{"formula": "Sr2NdPaS6", "sg": "P21/c", "xc": "r2SCAN+rVV10", "mean atomic volume [Å^3/atom]": 27}